[r2SCAN+rVV10 with HSE06 band edges] 2H-WSe2 (P63/mmc), interstitial Ni, in the growth that favours it most (remark: further charges may be stable): defect formation energy with EF halfway between the VBM and CBM = 1.11 eV
[r2SCAN+rVV10 with HSE06 band edges] antimony tritelluride (C2/m), antisite antimony on the tellurium sublattice, 4i site at (0.43, 0, 0.14), under the growth conditions most favorable for the defect (remark: further charges may be stable): defect formation energy with EF halfway between the VBM and CBM = 0.61 eV